Simulation summary

| formula | space group | system | theory | remark | result |
|---|---|---|---|---|---|
| Zr4NS5 | C2/m | - | r2SCAN | - | absorption of a small sphere in water (400 to 700 nm) 20 μm²/μm³; absorption of a small sphere in water (700 to 1350 nm) 5.5 μm²/μm³ |
| Np2MnCs2Se6 | C2/m | - | r²SCAN+rVV10 | - | band centre from the valence band top (filled shells, Np 5f) -0.94 eV; electrons per atom (filled shells, Se 4p) 4.7; band centre from the valence band top (filled shells, Se 4p) -1.98 eV |
| FrH4I3 | C2/m | - | r²SCAN+rVV10 | - | mean Bader charge (Fr) 0.84 e; mean Bader charge (H) -0.01 e; mean Bader charge (I) -0.27 e |
| Sn3HfS6Se2 | P3m1 | +3% biaxial strain in the (10-10) plane | HSE06+D3 | - | theoretical smallest direct gap 1.753 eV; energy relative to the unstrained cell 9.185 meV/atom; mean in-plane stress, positive in tension 1.893 GPa |
| C14H8Cl2N4O2 | C2/m | - | r²SCAN+SOC | - | valence spin splitting 0.00 meV; valence spin splitting coefficient α 0.00 eV Å; conduction spin splitting 0.00 meV; conduction spin splitting coefficient α 0.00 eV Å |
| Mo2Nb3Hf | P4/mmm | - | r2SCAN | metallic, and in good metals electrons carry most of the heat | bulk over shear modulus 3.79; longitudinal sound speed 4.89 km/s; transverse sound speed 2.16 km/s; mean sound speed 2.44 km/s; Debye temperature 278 K; minimum lattice thermal conductivity 0.75 W/(m K) |
| V0.5Al0.5B2 | P6/mmm | random alloy | r2SCAN | - | mixing energy 24.8 meV/atom; interaction parameter 0.298 eV per shared site; density 4.18 g/cm³; volume above Vegard's law -0.9 % |
| Pt9Zr2Y | P4/mmm | - | r2SCAN | - | absorption of a small sphere in water (400 to 700 nm) 6.8 μm²/μm³; absorption of a small sphere in water (700 to 1350 nm) 1.9 μm²/μm³ |
| Ta3LaSr2O11 | Immm | - | r2SCAN | - | bulk over shear modulus 1.84; longitudinal sound speed 5.74 km/s; transverse sound speed 3.22 km/s; mean sound speed 3.58 km/s; Debye temperature 439 K; minimum lattice thermal conductivity 1.1 W/(m K) |
| Ag2CdGeTeSe3 | Cm | - | r²SCAN+SOC | The undoped crystal's own electrons and holes change the coefficient by 10 μV/K or more up to 10¹⁸ per cm³ at 300 K, up to 10¹⁹ at 600 K and up to 10²⁰ at 900 K, and the second set's often at heavier doping and lower temperature too. Those values, of which some even have their sign reversed, hang on the gap, and on giving electrons and holes the same relaxation time. r2SCAN usually makes a gap too narrow. HSE06 gives these bands a gap of 0.65 eV | undoped Seebeck coefficient (300 K) -189 μV/K; undoped Seebeck coefficient (600 K) -106 μV/K; undoped Seebeck coefficient (900 K) -82 μV/K |
| In5AgRh4 | P4/mmm | - | r2SCAN | - | plasma frequency 4.74 eV; rms Fermi velocity 6.33 ×10⁵ m/s; resistivity times mean free path 15.3 ×10⁻¹⁶ Ω m²; lowest plasma frequency 4.45 eV; highest plasma frequency 5.27 eV; resistivity times mean free path along best axis 12.1 ×10⁻¹⁶ Ω m² |
| FeCaO3 | Pnma | - | r²SCAN+U | - | field gradient Vzz (Ca) -1.94 ×10²¹ V/m²; field gradient's asymmetry (Ca) 0.67; quadrupole coupling size (Ca) 1.92 MHz; highest NQR line (Ca) 0.391 MHz; field gradient Vzz (Fe) -0.46 ×10²¹ V/m²; field gradient's asymmetry (Fe) 0.34 |
| TiV3Sb2P6O24 | P1 | - | r²SCAN+U | - | elastic constant (C44) 45.3 GPa; elastic constant (C55) 44.5 GPa; elastic constant (C66) 54.5 GPa; elastic constant (C14) -0.3 GPa; elastic constant (C15) -4.6 GPa; elastic constant (C16) 2.0 GPa |
| melt-quenched amorphous As25Sb14Se61 | - | - | r²SCAN+rVV10 | a learned potential made the glass | harmonic heat capacity (500 K) 0.292 J/(g K); harmonic heat capacity (600 K) 0.294 J/(g K) |
| SnY6As2Se3 | C2/m | - | r²SCAN+rVV10 | - | elastic constant (C11) 174 GPa; elastic constant (C12) 26.7 GPa; elastic constant (C13) 28.9 GPa; elastic constant (C22) 137 GPa; elastic constant (C23) 66.6 GPa; elastic constant (C33) 135 GPa |
| Mo2EuKO8 | P-1 | - | r2SCAN | - | energy above hull 0.0 meV/atom; cohesive energy 5.57 eV/atom; density 4.88 g/cm³ |